Computed values

optB88-vdW predicts that As2CaLaPd2 in P-3m1 has an energy of formation of -1.1 eV/atom. DFT-r2SCAN gives Al4Co2Ni in R-3m an elastic constant C33 of 275.4 GPa, an elastic constant C44 of 95.81 GPa, a Poisson's ratio (Hill average) of 0.238, a longitudinal speed of sound in a polycrystal of 7.433 km/s, a transverse speed of sound in a polycrystal of 4.359 km/s and an elastic Debye temperature of 616.6 K. r²SCAN+U gives O7Ti2V2 in P1 a log moment slope with log volume of 0.46 and a hydrostatic bulk modulus of 109 GPa. PET-OMAD-S (machine-learned potential) predicts that 2H-CSi (applied [1-100]–[0001] shear of +3%) has an energy relative to the unstrained cell of 4.486 meV/atom and a shear stress of 4.591 GPa. r²SCAN+U predicts that O4V2Zn in P1 has a mean Bader basin volume (Zn) of 9.0 Å³, a mean Bader basin volume (V) of 8.5 Å³ and a mean Bader basin volume (O) of 12.3 Å³. DFT-r2SCAN predicts that the (100) face of FeB-type SiTi (Ti-terminated, with Si beneath) has a tensile surface stress averaged over directions of -1.3 N/m. DFT-r2SCAN gives BaF6Ru in P-1 a net moment of 0.2 μB/atom. DFT-r2SCAN gives Sb3O4Cl in P2/c a volume of 18 Å³/atom. DFT-r2SCAN gives the (100) surface of MgCu2 in Fd-3m (ending in half a plane of Cu over Mg) a surface energy of 1.4 J/m2. DFT-r2SCAN gives HfIrTi2 in Immm an elastic constant (C11) of 202 GPa, an elastic constant (C12) of 138 GPa, an elastic constant (C13) of 111 GPa, an elastic constant (C22) of 274 GPa, an elastic constant (C23) of 99.0 GPa and an elastic constant (C33) of 246 GPa. DFT-r2SCAN gives Pd3Rh2Ti3 in P-62m a colour CIELAB (L*) of 76, a colour CIELAB (a*) of 2, a colour CIELAB (b*) of -2 and a colour CIELAB (C*) of 3. PET-MAD-S 1.6 (machine-learned potential) gives CaScZn4 in Pmmm a lowest optical phonon at the zone centre (negative if imaginary) of 88.97 cm⁻¹. DFT-r2SCAN gives BeAg2SnSe4 in I-42m a computed smallest direct gap of 0.159 eV. DFT-HSE06 gives neutral H_i in As2La6P3Se in P-1 (36-site supercell) a density of states within about 0.4 eV of the Fermi level of 0.154 states/eV per atom. r²SCAN+rVV10 with HSE06 band edges predicts that Pd(001) on GeO2(0001) (quartz structure) has an electron barrier of 0.533 eV. DFT-r2SCAN gives Mg3NP in P4/mbm a mean electron mass of 0.33 m_e. DFT-r2SCAN predicts that TlCe2CuS4 in Cmcm has a volume of 25 Å³/atom. r²SCAN shifted to the HSE06 gap gives Ba4Cr2NbS9 in P321 a computed onset above band gap of 0.87 eV, a direct absorption at 589 nm of 0.37 per μm and an efficiency of an ideal solar cell 0.5 μm thick by direct absorption of 14.4 %. RPA+ on HSE06's orbitals gives H interstitial migration in HfO2 (monoclinic, singly negative) (remark: The r2SCAN search in the smaller supercell gave a path whose top lies 0.5 eV above this path's highest saddle in that same cell; this method missed its lab check) a migration barrier (within the (1 0 0) plane) of 1.67 eV. r²SCAN+D3(BJ)-ATM gives cubic Nb3Sn (under uniaxial strain of +1.6% in the [001] direction) a density of states within about 0.2 eV of the Fermi level of 1.202 states/eV per atom, an energy relative to the unstrained cell of 0.089 meV/atom and a uniaxial stress, positive in tension of 1.450 GPa. DFT-PBEsol predicts that antiperovskite Ba3SnO in Pm-3m has a longitudinal speed of sound in a polycrystal of 3.704 km/s, a transverse speed of sound in a polycrystal of 2.215 km/s and an elastic Debye temperature of 230.4 K. r²SCAN+rVV10 gives CsLiSe3Zr in P21/m an energy above hull of 7 meV/atom, a cohesive energy of 4.34 eV/atom and a density of 4.55 g/cm³. DFT-r2SCAN predicts that Ag2VO2(AsO4) in P-1 has an electrons per atom (filled shells, As 4p) of 1.2, a band centre from the valence band top (filled shells, As 4p) of -5.89 eV, an electrons per atom (filled shells, O 2p) of 4.9 and a band centre from the valence band top (filled shells, O 2p) of -3.57 eV. DFT-r2SCAN predicts that CrMn2Ni in P4/mmm (under uniaxial strain of +1.5% in the [100] direction) (remark: doubtful) has a lowest optical phonon at the zone centre (negative if imaginary) of 174.0 cm⁻¹. HSE06+BSE gives C3H6N8 in P-1 (pressurized to 1.5 GPa) a binding energy of the lowest direct exciton of 1.067 eV, an energy of the lowest bright exciton of 4.199 eV and a refractive index at 589 nm with excitons of 1.957. r²SCAN+rVV10 predicts that As7Cs2Tl in P212121 has a volume of 34 Å³/atom. r²SCAN+rVV10 gives Al2SiSe in I-42d a volume of 23 Å³/atom. HSE06 with spin–orbit coupling predicts that holes in GeO5Y2 in P21/c has a highest power factor over relaxation time (300 K) of 14 ×10¹⁰ W/(m K² s), a highest power factor over relaxation time (600 K) of 18 ×10¹⁰ W/(m K² s) and a highest power factor over relaxation time (900 K) of 19 ×10¹⁰ W/(m K² s). DFT-HSE06 predicts that BaSrCaB2O6 in Cm has a computed band gap of 5.6 eV. DFT-HSE06 predicts that 3R-MoTe2 has a computed band gap of 1.3 eV. Experimentally, MoTe2 (2H) has a band gap of 1.0 eV (approximate value). r²SCAN+rVV10 with HSE06 band edges gives W vacancy in 3R-WS2 in R3m (in the growth that favours it most) (remark: further charges may be stable) a formation energy with Fermi level in mid gap of 3.51 eV. r²SCAN+rVV10 with HSE06 band edges gives Ni(001) on MgO(001) (rock salt structure) an electron barrier of 3.33 eV.